[DFT (r2SCAN)] tetragonal MnFePd2 (space group P4/mmm): formation enthalpy = -0.3 eV/atom
[HSEsol] Ni3Pb (space group Pm-3m), on the lattice of Pd3Pb: calculated VBM–CBM gap = 0.0 eV
[DFT (r2SCAN)] tetragonal SrPt2InGe (space group P4/nmm): N_4d(EF) of Sr in states/(eV·Sr atom) = 0.46, N_5d(EF) of Pt in states/(eV·Pt atom) = 0.32, N_5s(EF) of In in states/(eV·In atom) = 0.054, N_5p(EF) of In in states/(eV·In atom) = 0.60, N_4s(EF) of Ge in states/(eV·Ge atom) = 0.062, N_4p(EF) of Ge in states/(eV·Ge atom) = 0.45
[r2SCAN+U+rVV10] orthorhombic titanium(III) oxybromide (space group Pmmn): mean Ti on-site force constant = 228 N/m, mean O on-site force constant = 190 N/m, mean Br on-site force constant = 88 N/m
[DFT (r2SCAN)] monoclinic ordered Ca3In1.5Al0.5 (space group P2_1/m): N_3d(EF) of Ca in states/(eV·Ca atom) = 0.28, N_5s(EF) of In in states/(eV·In atom) = 0.023, N_5p(EF) of In in states/(eV·In atom) = 0.31, N_3p(EF) of Al in states/(eV·Al atom) = 0.61
[r2SCAN+rVV10 with HSE06 band edges] chalcopyrite silver indium ditelluride, Te on the In site: number of unpaired electrons in the +1 charge state = 0.00, number of unpaired electrons in the 0 charge state = 1, number of unpaired electrons in the -1 charge state = 0.00
[hybrid DFT (HSE06)] monoclinic BeCuGaSe3 (space group Cm), (010) surface plane, 5.7 Å film: surface energy σ = 0.4 J m-2
[DFT (PBEsol)] orthorhombic Pd4Ni2Ge2Si (space group Amm2): DOS within ~0.2 eV of EF = 0.257 states/eV per atom, Hill shear modulus = 59.78 GPa, isotropic Young's modulus in the Voigt–Reuss–Hill (VRH) scheme = 162.4 GPa, Voigt-Reuss-Hill Poisson ratio ν_VRH = 0.359, aggregate compressional wave velocity VP = 5.245 km/s, shear sound speed (polycrystalline) = 2.462 km/s
[DFT (r2SCAN)] tetragonal Co4ZnGa5 (space group P4/mmm): N_3d(EF) of Co in states/(eV·Co atom) = 0.41, N_3d(EF) of Zn in states/(eV·Zn atom) = 0.008, N_4s(EF) of Ga in states/(eV·Ga atom) = 0.027, N_4p(EF) of Ga in states/(eV·Ga atom) = 0.12
[DFT (r2SCAN)] AgIn0.5Rh0.5O2 (space group R-3m), random-alloy phase: mixing enthalpy ΔH_mix = 6.5 meV/atom, interaction parameter Ω = 0.104 eV per shared site, crystal density = 7.54 g cm⁻³, (V − V_Vegard)/V_Vegard = -0.2 %
[DFT (r2SCAN)] monoclinic BaPtSi4 (space group C2/m): formation enthalpy = -0.4 eV/atom
[DFT (r2SCAN)] ZnTa0.5Sb1.5O6 (space group P42/mnm), random alloy: average Ta–O nearest-neighbor distance = 1.99 Å, average Sb–O nearest-neighbor distance = 1.99 Å
[DD-RSH-CAM] triclinic GaPSeS3 (space group P1), H interstitial defect: (1+/1-) level relative to the valence band maximum = 2.21 eV, (1+/1-) level's depth below the conduction band minimum = 1.46 eV
[hybrid DFT (HSE06)] tetragonal Ti3Pt3Ge2C (space group I-4m2): calculated minimum direct energy gap = 1.360 eV
[DFT (r2SCAN)] trigonal MnCoGe (space group P3m1), (0001) surface plane, Mn-terminated, with Co beneath: E_vac − EF = 3.6 eV
[r2SCAN with HSE06 band edges] orthorhombic Ca3VN3 (space group Cmcm), vacant Ca site, site 4c at 0 0.11 0.25 (remark: further charges may be stable): zero-phonon energy for electron capture at a centre of charge -1 = 0.95 eV, lattice relaxation energy for electron capture by the -1 charge state = 0.22 eV, mean energy of the phonons coupled to electron capture by a center of charge -1 = 59 meV, Huang–Rhys factor S (lower bound, electron capture, q = -1) = 3.7, classical NMP barrier (e⁻ capture, initial charge state -1) = 0.61 eV, luminescence peak if a centre of charge -1 captures an electron radiatively = 0.73 eV
[DFT (r2SCAN)] hexagonal Y6Ir5Al7 (space group P6_3/mcm): unscreened Drude ħω_p = 1.70 eV, minimum principal-axis bare plasma energy ħω_p,min = 1.51 eV, position of the lowest plasmon resonance = 16.45 eV, solar-weighted absorptance of an optically thick sample = 47 %, visible light transmittance of a 10 nm film = 25 %, spectral width of the indefinite-permittivity range = 0.00 eV
[r2SCAN + SOC] tetragonal MgGa2SiAs4 (space group I-42m), hole carriers: Seebeck coefficient at 600 K and a carrier concentration of 1e+18 cm⁻³ = 589 μV K⁻¹, Seebeck coefficient at 600 K and a carrier concentration of 1e+19 cm⁻³ = 394 μV K⁻¹, Seebeck coefficient at 600 K and a carrier concentration of 1e+20 cm⁻³ = 217 μV K⁻¹, Seebeck coefficient at 600 K and a carrier concentration of 1e+21 cm⁻³ = 94 μV K⁻¹
[DFT (r2SCAN)] tetragonal HfPdPt6 (space group P4/mmm): atomic volume = 16 Å³ per atom
[DFT (r2SCAN)] trigonal ordered Ba0.5Sr0.5ZnOSe (space group P3m1): piezoelectric stress coefficient e33 maximized over crystal orientation = 0.37 C/m², maximum longitudinal piezoelectric strain constant = 5.9 pC/N, highest piezoelectric d constant for shear deformation = 13.0 pC/N, magnitude of the piezoelectric charge constant under hydrostatic pressure = 1.8 pC/N, maximum longitudinal piezoelectric voltage coefficient = 57.4 mV m/N, largest squared electromechanical coupling coefficient for thickness vibration = 1.5 %
[DFT (r2SCAN)] MgPd2Ga2 (space group C2/c): lightness (L*) = 80, CIE 1976 a* coordinate = 0.00, color parameter b* = 6, CIELAB chroma C* = 6
[DFT (r2SCAN)] MgCu5 (space group C2/m): avg. Bader charge (Mg) = 1.58 e, avg. Bader charge (Cu) = -0.32 e
[DFT (r2SCAN)] Ti3CNS (space group P-3m1): atomic volume = 11 Å³ per atom
[r2SCAN+rVV10] Cu6HfTaTe7I (space group R3m), temperature: 300: maximum directional lattice thermal conductivity at 300 K from the Boltzmann transport equation with r2SCAN = 1.86 W/m-K, Tr(κL)/3 of the isotopically pure material at 300 K (BTE, r2SCAN functional) = 1.53 W/m-K, fractional four-phonon contribution to the inverse lifetime of heat-carrying phonons at 300 K from Boltzmann transport theory at the r2SCAN level = 12.2 %, phonon mean free path at 50% cumulative lattice thermal conductivity at 300 K (BTE, r2SCAN) = 44.7 nm, lattice thermal conductivity along the a axis at 300 K from the Boltzmann transport equation with r2SCAN = 1.36 W/m-K, b-axis κl at T = 300 K obtained by solving the BTE with the r²SCAN functional = 1.36 W/m-K
[DFT (r2SCAN)] Ca59P5Ti16Zr20 metallic glass (remark: a learned potential made the glass; the alloy has partly unmixed; not converged): Seebeck coefficient at 300 K = 2.1 μV K⁻¹
[DFT (PBEsol)] orthorhombic LaYAl2O6 (space group Pmma), Pmma order with 67% unlike pairs: energy per atom referenced to the Imm2 atomic arrangement = 4.437 meV/atom
[PBEsol+DMFT at 600 K with a fixed double counting, paramagnetic] cubic Nb3Fe3B (space group Fd-3m), double counting: fixed, bands: pbesol, kelvin: 600: paramagnetic DMFT band gap = 0.0 eV, m*/m_band (DMFT) = 1.80, DMFT electronic specific heat coefficient per formula unit = 31.4 mJ/(mol K²), largest persistent on-site moment along one axis in the paramagnetic DMFT solution = 0.90 μB, largest unscreened (instantaneous) local moment along one axis within DMFT = 2.06 μB
[r2SCAN+D3(BJ)] trigonal Hf2TiS4Se2 (space group P3m1), on the lattice of Hf2SnS4Se2: lowest optical phonon frequency at Γ (imaginary shown as negative) = 15.90 1/cm
[rev-vdW-DF2] Cu2SnGeO6 (space group Pmm2), -1% biaxial strain in the (001) plane: atomic volume = 12 Å³ per atom
[r2SCAN+U and HSE06] tetragonal BaSrMnO4 (space group I4mm) (remark: signs depend on the cell's orientation): piezoelectric polarisation per unit strain, e15 = -0.02 C/m², piezoelectric polarisation per unit strain, e31 = -0.10 C/m², piezoelectric polarisation per unit strain, e33 = -0.93 C/m²
[DFT (r2SCAN)] cubic LuScNi4 (space group F-43m): lightness (L*) = 84, CIE 1976 a* coordinate = 5, color parameter b* = 6, CIELAB chroma C* = 7
[r2SCANh] monoclinic RhTa7Nb7ReO40 (space group Cm): magnetic moment per atom = 0.0 μB per atom